Simulation summary

[r2SCAN+U] A-site-ordered perovskite LaCu3Mn4O12: 11 component of the elastic stiffness tensor in Voigt notation = 339 GPa, 12 component of the elastic stiffness tensor in Voigt notation = 147 GPa, 44 component of the elastic stiffness tensor in Voigt notation = 111 GPa
[r2SCAN+U] NaGdCoWO6 (P21): 11 component of the elastic stiffness tensor in Voigt notation = 225 GPa, 12 component of the elastic stiffness tensor in Voigt notation = 104 GPa, 13 component of the elastic stiffness tensor in Voigt notation = 101 GPa, 22 component of the elastic stiffness tensor in Voigt notation = 227 GPa, 23 component of the elastic stiffness tensor in Voigt notation = 104 GPa, 33 component of the elastic stiffness tensor in Voigt notation = 221 GPa
[DFT (r2SCAN)] Sc8As3P3S (R-3m, #166): 11 component of the elastic stiffness tensor in Voigt notation = 172 GPa, 12 component of the elastic stiffness tensor in Voigt notation = 45.3 GPa, 13 component of the elastic stiffness tensor in Voigt notation = 58.2 GPa, 33 component of the elastic stiffness tensor in Voigt notation = 158 GPa, 44 component of the elastic stiffness tensor in Voigt notation = 75.7 GPa, 14 component of the elastic stiffness tensor in Voigt notation = -18.7 GPa
[r2SCAN+rVV10] C30H22N4O8 (P-1, #2): 11 component of the elastic stiffness tensor in Voigt notation = 23.0 GPa, 12 component of the elastic stiffness tensor in Voigt notation = 15.7 GPa, 13 component of the elastic stiffness tensor in Voigt notation = 16.2 GPa, 22 component of the elastic stiffness tensor in Voigt notation = 29.5 GPa, 23 component of the elastic stiffness tensor in Voigt notation = 15.8 GPa, 33 component of the elastic stiffness tensor in Voigt notation = 143 GPa
[DFT (r2SCAN)] TiNbB4 (Immm, #71): 11 component of the elastic stiffness tensor in Voigt notation = 650 GPa, 12 component of the elastic stiffness tensor in Voigt notation = 90.5 GPa, 13 component of the elastic stiffness tensor in Voigt notation = 146 GPa, 22 component of the elastic stiffness tensor in Voigt notation = 650 GPa, 23 component of the elastic stiffness tensor in Voigt notation = 148 GPa, 33 component of the elastic stiffness tensor in Voigt notation = 465 GPa
[DFT (r2SCAN)] NiPd6Zn (P4/mmm): 11 component of the elastic stiffness tensor in Voigt notation = 212 GPa, 12 component of the elastic stiffness tensor in Voigt notation = 157 GPa, 13 component of the elastic stiffness tensor in Voigt notation = 160 GPa, 33 component of the elastic stiffness tensor in Voigt notation = 209 GPa, 44 component of the elastic stiffness tensor in Voigt notation = 77.5 GPa, 66 component of the elastic stiffness tensor in Voigt notation = 72.1 GPa
[DFT (r2SCAN)] Ni2Nb9S6 (P-62m, #189): 11 component of the elastic stiffness tensor in Voigt notation = 189 GPa, 12 component of the elastic stiffness tensor in Voigt notation = 95.1 GPa, 13 component of the elastic stiffness tensor in Voigt notation = 82.8 GPa, 33 component of the elastic stiffness tensor in Voigt notation = 244 GPa, 44 component of the elastic stiffness tensor in Voigt notation = 63.8 GPa
[DFT (r2SCAN)] In4Sn4Bi (I4/mmm): 11 component of the elastic stiffness tensor in Voigt notation = 63.2 GPa, 12 component of the elastic stiffness tensor in Voigt notation = 27.8 GPa, 13 component of the elastic stiffness tensor in Voigt notation = 44.4 GPa, 33 component of the elastic stiffness tensor in Voigt notation = 48.1 GPa, 44 component of the elastic stiffness tensor in Voigt notation = 8.8 GPa, 66 component of the elastic stiffness tensor in Voigt notation = -0.2 GPa
[DFT (r2SCAN)] SrIrTeO6 (P-31c, #163): 11 component of the elastic stiffness tensor in Voigt notation = 228 GPa, 12 component of the elastic stiffness tensor in Voigt notation = 121 GPa, 13 component of the elastic stiffness tensor in Voigt notation = 60.1 GPa, 33 component of the elastic stiffness tensor in Voigt notation = 108 GPa, 44 component of the elastic stiffness tensor in Voigt notation = 42.4 GPa, 15 component of the elastic stiffness tensor in Voigt notation = 14.2 GPa
[r2SCAN+U] CaNi(CO3)2 (R-3): 15 component of the elastic stiffness tensor in Voigt notation = -13.5 GPa
[r2SCAN+rVV10] Sr(H2PO2)2 (C2/c, #15): 11 component of the elastic stiffness tensor in Voigt notation = 20.2 GPa, 12 component of the elastic stiffness tensor in Voigt notation = 13.1 GPa, 13 component of the elastic stiffness tensor in Voigt notation = 10.2 GPa, 22 component of the elastic stiffness tensor in Voigt notation = 69.7 GPa, 23 component of the elastic stiffness tensor in Voigt notation = 23.8 GPa, 33 component of the elastic stiffness tensor in Voigt notation = 68.0 GPa
[DFT (r2SCAN)] MgGaAlS4 (I-4, #82): 16 component of the elastic stiffness tensor in Voigt notation = -2.5 GPa
[r2SCAN+rVV10] PtC4O2N2H10Cl2 (P-1, #2): 44 component of the elastic stiffness tensor in Voigt notation = 12.9 GPa, 55 component of the elastic stiffness tensor in Voigt notation = 7.2 GPa, 66 component of the elastic stiffness tensor in Voigt notation = 10.5 GPa, 14 component of the elastic stiffness tensor in Voigt notation = -3.3 GPa, 15 component of the elastic stiffness tensor in Voigt notation = 0.4 GPa, 16 component of the elastic stiffness tensor in Voigt notation = 2.6 GPa
[r2SCAN+rVV10] LaY2Bi3 (P-3m1, #164): 11 component of the elastic stiffness tensor in Voigt notation = 101 GPa, 12 component of the elastic stiffness tensor in Voigt notation = 29.5 GPa, 13 component of the elastic stiffness tensor in Voigt notation = 42.7 GPa, 33 component of the elastic stiffness tensor in Voigt notation = 88.2 GPa, 44 component of the elastic stiffness tensor in Voigt notation = 48.5 GPa, 14 component of the elastic stiffness tensor in Voigt notation = 18.6 GPa
[r2SCAN+U] LiFeGeO4 (Imma, #74): 11 component of the elastic stiffness tensor in Voigt notation = 303 GPa, 12 component of the elastic stiffness tensor in Voigt notation = 55.9 GPa, 13 component of the elastic stiffness tensor in Voigt notation = 102 GPa, 22 component of the elastic stiffness tensor in Voigt notation = 228 GPa, 23 component of the elastic stiffness tensor in Voigt notation = 106 GPa, 33 component of the elastic stiffness tensor in Voigt notation = 221 GPa
[DFT (r2SCAN)] Ca2PdSn (Amm2, #38): 44 component of the elastic stiffness tensor in Voigt notation = 21.3 GPa, 55 component of the elastic stiffness tensor in Voigt notation = 14.6 GPa, 66 component of the elastic stiffness tensor in Voigt notation = 18.7 GPa